We ran r2SCAN on Al3Au4Hf in R-3m, #166 and found that its density of states at the Fermi energy is 0.27 per eV per atom.

We ran WC on an AlGa2Sr2(0 1 0) slab in C2/m, #12 (4.6 Å thick film) (remark: doubtful: it includes the strain energy of another functional's geometry) and found that its surface formation energy is 0.8 J m⁻².

When Sr2Bi2S7 in Imma (at 2 GPa) is calculated with r2SCAN (remark: doubtful: the cell's symmetry or starting geometry may have kept it from a lower structure), the density of electronic states g(E) within roughly 0.4 eV on either side of the Fermi level is 0.239 states/eV per atom.

We ran r2SCAN+rVV10 on 6H SiC(0001)B/orthorhombic AlGaN2(010) [wurtzite (10-10)], fit 2 and found that its shortest distance across the interface is 1.63 angstrom.